Simulation summary

r2SCAN predicts that lanthanum silicide (La₅Si₃) [I4/mcm, No. 140] has an energy above hull (E_hull) of 41 meV/atom, an atomization energy per atom of 4.84 eV per atom, a total density of states (TDOS) at E_F of 0.78 per eV per atom, an unenhanced Sommerfeld coefficient γ of 14.72 mJ/(mol K²) and a density ρ of 5.68 g/cm³. Experimentally, it has a density of 5.828 g/cm³ (X-ray).
r2SCAN gives the Mn-Rh-Sn compound Mn₃Rh₄Sn [I4/mmm, No. 139] an energy above hull (E_hull) of 0.0 meV/atom, an atomization energy per atom of 4.87 eV per atom, a total density of states (TDOS) at E_F of 0.47 per eV per atom, an unenhanced Sommerfeld coefficient γ of 8.88 mJ/(mol K²), a density ρ of 9.85 g/cm³ and an E_form (SOC) of -0.525 eV per atom.
r2SCAN predicts that strontium lanthanum gold germanide (SrLaAuGe) [F4̄3m, No. 216] has an energy above hull (E_hull) of 83 meV/atom, an atomization energy per atom of 4.07 eV per atom, a total density of states (TDOS) at E_F of 0.06 per eV per atom, an unenhanced Sommerfeld coefficient γ of 0.52 mJ/(mol K²), a density ρ of 7.56 g/cm³ and an E_form (SOC) of -0.805 eV per atom.
r2SCAN gives MgVCo2 [P4/mmm] an energy above hull (E_hull) of 34 meV/atom, an atomization energy per atom of 4.00 eV per atom, a total density of states (TDOS) at E_F of 0.39 per eV per atom, an unenhanced Sommerfeld coefficient γ of 3.64 mJ/(mol K²) and a density ρ of 6.16 g/cm³.
r2SCAN+rVV10 predicts that francium ytterbium sulfide (FrYbS₂) [R3̄m, No. 166] has an energy above hull (E_hull) of 0.0 meV/atom, a total density of states (TDOS) at E_F of 0.37 per eV per atom, an unenhanced Sommerfeld coefficient γ of 3.52 mJ/(mol K²), a density ρ of 6.65 g/cm³ and an E_form (SOC) of -1.890 eV per atom.
r2SCAN predicts that GdH2 [Fm-3m] has an energy above hull (E_hull) of 0.0 meV/atom, an atomization energy per atom of 3.64 eV per atom, a total density of states (TDOS) at E_F of 0.23 per eV per atom, an unenhanced Sommerfeld coefficient γ of 1.65 mJ/(mol K²) and a density ρ of 7.15 g/cm³. Measurements on it find a density of 7.08 g/cm³.
r2SCAN gives Ti₄InSiN₂ [P6̄m2, No. 187] an energy above hull (E_hull) of 57 meV/atom, an atomization energy per atom of 5.67 eV per atom, a total density of states (TDOS) at E_F of 0.52 per eV per atom, an unenhanced Sommerfeld coefficient γ of 9.92 mJ/(mol K²) and a density ρ of 5.65 g/cm³.
r2SCAN predicts that barium palladium nitride (Ba₅PdN) [C2/c, No. 15] has an energy above hull (E_hull) of 62 meV/atom, an atomization energy per atom of 3.12 eV per atom, a total density of states (TDOS) at E_F of 0.58 per eV per atom, an unenhanced Sommerfeld coefficient γ of 9.52 mJ/(mol K²) and a density ρ of 3.70 g/cm³.
r2SCAN predicts that the Ti-Ta-Nb compound Ti₄Ta₅Nb₄ [C2/m, No. 12] has an energy above hull (E_hull) of 50 meV/atom, an atomization energy per atom of 6.44 eV per atom, a total density of states (TDOS) at E_F of 1.42 per eV per atom, an unenhanced Sommerfeld coefficient γ of 43.6 mJ/(mol K²), a density ρ of 10.54 g/cm³ and a cohesive energy including spin-orbit coupling of 6.23 eV per atom.
r2SCAN gives the Sc-Ru-Ga compound Sc₂Ru₃Ga₃ [Pmmm, No. 47] an energy above hull (E_hull) of 100 meV/atom, an atomization energy per atom of 4.93 eV per atom, a total density of states (TDOS) at E_F of 0.47 per eV per atom, an unenhanced Sommerfeld coefficient γ of 8.80 mJ/(mol K²) and a density ρ of 8.17 g/cm³.
r2SCAN predicts that SrBi2PuO8 [Cmmm] has an energy above hull (E_hull) of 123 meV/atom, an atomization energy per atom of 4.63 eV per atom, a total density of states (TDOS) at E_F of 0.17 per eV per atom, an unenhanced Sommerfeld coefficient γ of 4.7 mJ/(mol K²), a density ρ of 7.61 g/cm³ and an E_form (SOC) of -1.908 eV per atom.
r2SCAN predicts that V11Ru [Immm] has an energy above hull (E_hull) of 1 meV/atom, an atomization energy per atom of 4.94 eV per atom, a total density of states (TDOS) at E_F of 1.27 per eV per atom, an unenhanced Sommerfeld coefficient γ of 35.8 mJ/(mol K²) and a density ρ of 6.93 g/cm³.
r2SCAN predicts that the Zr-Co-Ru-Sn compound ZrCoRuSn [F4̄3m, No. 216] has an energy above hull (E_hull) of 64 meV/atom, an atomization energy per atom of 5.46 eV per atom, a total density of states (TDOS) at E_F of 0.34 per eV per atom, an unenhanced Sommerfeld coefficient γ of 3.20 mJ/(mol K²), a density ρ of 9.47 g/cm³ and an E_form (SOC) of -0.460 eV per atom.
r2SCAN gives strontium hafnium fluoride (SrHf₂F₁₁) [Ibam, No. 72] an energy above hull (E_hull) of 94 meV/atom, an atomization energy per atom of 5.48 eV per atom, a total density of states (TDOS) at E_F of 0.77 per eV per atom, an unenhanced Sommerfeld coefficient γ of 25.3 mJ/(mol K²), a density ρ of 4.81 g/cm³ and an E_form (SOC) of -3.753 eV per atom.
r2SCAN gives MgCu2-type HoAl₂ an energy above hull (E_hull) of 0.0 meV/atom, a total density of states (TDOS) at E_F of 0.66 per eV per atom, an unenhanced Sommerfeld coefficient γ of 4.65 mJ/(mol K²) and a density ρ of 6.12 g/cm³. As measured, it has a density of 6.095 g/cm³ (X-ray density).
r2SCAN predicts that Co3Ga2Al2 [R-3m] has an energy above hull (E_hull) of 92 meV/atom, an atomization energy per atom of 4.17 eV per atom, a total density of states (TDOS) at E_F of 0.46 per eV per atom, an unenhanced Sommerfeld coefficient γ of 7.63 mJ/(mol K²) and a density ρ of 6.81 g/cm³.
r2SCAN predicts that lanthanum zinc silicide (La₄Zn₃Si) [P4/mmm, No. 123] has an energy above hull (E_hull) of 78 meV/atom, an atomization energy per atom of 3.49 eV per atom, a total density of states (TDOS) at E_F of 0.95 per eV per atom, an unenhanced Sommerfeld coefficient γ of 17.92 mJ/(mol K²) and a density ρ of 6.13 g/cm³.
r2SCAN predicts that the Ta-Cr-In compound Ta₃Cr₈In [P3m1, No. 156] has an energy above hull (E_hull) of 163 meV/atom, an atomization energy per atom of 4.35 eV per atom, a total density of states (TDOS) at E_F of 0.55 per eV per atom, an unenhanced Sommerfeld coefficient γ of 15.5 mJ/(mol K²), a density ρ of 10.8 g/cm³ and an E_form (SOC) of 0.157 eV per atom.
r2SCAN predicts that the Pd-Zn-Bi compound Pd₂ZnBi [P4/mmm, No. 123] has an energy above hull (E_hull) of 134 meV/atom, an atomization energy per atom of 3.30 eV per atom, a total density of states (TDOS) at E_F of 0.35 per eV per atom, an unenhanced Sommerfeld coefficient γ of 3.36 mJ/(mol K²), a density ρ of 11.48 g/cm³ and an E_form (SOC) of -0.274 eV per atom.
r2SCAN predicts that the Ta-Nb-Mn-Fe compound TaNbMnFe [F4̄3m, No. 216] has an energy above hull (E_hull) of 87 meV/atom, an atomization energy per atom of 5.57 eV per atom, a total density of states (TDOS) at E_F of 0.55 per eV per atom, an unenhanced Sommerfeld coefficient γ of 5.24 mJ/(mol K²), a density ρ of 11.18 g/cm³ and an E_form (SOC) of -0.008 eV per atom.
r2SCAN gives the Ir-Zn-Al compound Ir₆ZnAl₅ [Cmmm, No. 65] an energy above hull (E_hull) of 0.0 meV/atom, an atomization energy per atom of 6.13 eV per atom, a total density of states (TDOS) at E_F of 0.10 per eV per atom, an unenhanced Sommerfeld coefficient γ of 3.0 mJ/(mol K²), a density ρ of 13.98 g/cm³ and an E_form (SOC) of -0.921 eV per atom.
r2SCAN predicts that the Ca-La-Au compound Ca₂LaAu₂ [Pmmn, No. 59] has an energy above hull (E_hull) of 64 meV/atom, an atomization energy per atom of 3.67 eV per atom, a total density of states (TDOS) at E_F of 0.77 per eV per atom, an unenhanced Sommerfeld coefficient γ of 9.15 mJ/(mol K²), a density ρ of 6.98 g/cm³ and an E_form (SOC) of -0.705 eV per atom.
r2SCAN gives the Mg-Pd compound MgPd₂ [I4/mmm, No. 139] an energy above hull (E_hull) of 60 meV/atom, an atomization energy per atom of 3.83 eV per atom, a total density of states (TDOS) at E_F of 0.30 per eV per atom, an unenhanced Sommerfeld coefficient γ of 2.16 mJ/(mol K²) and a density ρ of 8.58 g/cm³.
r2SCAN gives La₃RhPd₂In₂Sn [Amm2, No. 38] an energy above hull (E_hull) of 8 meV/atom, an atomization energy per atom of 4.62 eV per atom, a total density of states (TDOS) at E_F of 0.70 per eV per atom, an unenhanced Sommerfeld coefficient γ of 14.76 mJ/(mol K²), a density ρ of 8.37 g/cm³ and an E_form (SOC) of -0.901 eV per atom.